Simulation summary

Sr5Mn3O12F [P63/m]; r2SCAN+U; density-of-states mass of conduction electrons: 4.6 m₀; effective density of states at the conduction band edge at 300 K: 2.5e+20 per cm³; energy separation to the next conduction band of the same spin: 0.00 eV; exchange splitting between the conduction band minima of the two spin channels: 0.80 eV; m_h*: 12 m₀; hole density-of-states effective mass: 8.7 m₀